DFT results

- GeSi2 (space group C2/m): GFN1-xTB (tight binding) unit cell volume (Z = 4) 273.0 Å³, volume per atom 22.75 Å³
- Bi3Mn4NO15 (space group P312): r2SCAN+U+rVV10 unit cell volume (23 atoms) 277.8 Å³
- Sc-Rh-Ni compound Sc2RhNi (space group P4/mmm): r2SCAN unit cell volume (4 atoms) 64.34 Å³
- RbBeP (rubidium beryllium phosphide) (space group P63/mmc): HSE06 unit cell volume (Z = 2) 134.2 Å³
- Ag-Sn compound AgSn5 (space group Cmmm): r2SCAN unit cell volume 307.4 Å³, number of formula units Z 2, volume per atom 25.62 Å³
- As3Cd3Pb2Sb3Sn (space group Cm): HSE06 unit cell volume (Z = 2) 780.9 Å³
- Co-Cu compound Co2Cu3 (space group Immm): PET-OMat-S (machine-learned potential) unit cell volume (Z = 2) 114.7 Å³
- Sr-Au-Ga compound SrAu3Ga4 (space group P4/mmm): PBEsol unit cell volume 162.4 Å³, number of atoms in the cell 8
- AlAsGaP (space group Pm): PBEsol unit cell volume 171.8 Å³, number of atoms in the cell 8
- AsBa2Cl (space group Fd-3m): r2SCAN+rVV10 unit cell volume 2312 Å³, number of atoms in the cell 64
- TiAlO3 (titanium aluminum oxide) (space group R-3): r2SCAN+D3(BJ)-ATM unit cell volume (hexagonal axes) 283.8 Å³, number of atoms in the cell 30
- Y6Co13Cu5 (space group R-3m): r2SCAN unit cell volume (hexagonal axes) 1069 Å³, number of formula units Z 3
- ZnSnP2 (zinc tin phosphide) (space group R3m): PET-MAD-S 1.6 (machine-learned potential) unit cell volume (hexagonal axes) 272.4 Å³, number of formula units Z 3, volume per atom 22.70 Å³
- chalcopyrite CdGeP2 (space group I-42d): HSE06 unit cell volume 359.8 Å³, number of formula units Z 4
- CsTlCu2Cl4 (space group I222): HSE06 unit cell volume (Z = 2) 529.0 Å³
- Fe3GaSi2 (iron gallium silicide) (space group P-3m1): r2SCAN unit cell volume 63.48 Å³, number of formula units Z 1, volume per atom 10.58 Å³
- C2Hf3ScSe2 (space group P3m1): MACE-MPA-0 (machine-learned potential) unit cell volume (Z = 1) 128.3 Å³, volume per atom 16.03 Å³
- As4B4GaSb (space group Imm2): r2SCAN unit cell volume (20 atoms) 324.0 Å³
- TaSnSe4 (tantalum tin selenide) (space group P2/m): rev-vdW-DF2 unit cell volume 149.9 Å³, number of atoms in the cell 6
- V4Si3Ge (space group R3): PET-OMAD-S (machine-learned potential) unit cell volume (hexagonal axes) 316.6 Å³, number of formula units Z 3
- SrCa2SnS4 (space group P2/m): r2SCAN+rVV10 unit cell volume 195.8 Å³, number of atoms in the cell 8
- ScSiIO6 (space group P312): MACE-MPA-0 (machine-learned potential) unit cell volume 97.11 Å³, number of atoms in the cell 9
- Y3InN2 (yttrium indium nitride) (space group P63/mmc): r2SCAN unit cell volume 227.4 Å³, number of atoms in the cell 12
- Zr-Hg compound ZrHg (space group P4/mmm): LDA unit cell volume 39.89 Å³, number of formula units Z 1